Simulation summary

crystal	symmetry	method	remark	energy of mixing from HgGeO3 and HgSiO3 in the R-3c structure [meV/atom]
Hg₂SiGeO₆	R-3	LDA	doubtful: it includes the strain energy of another functional's geometry	-1.079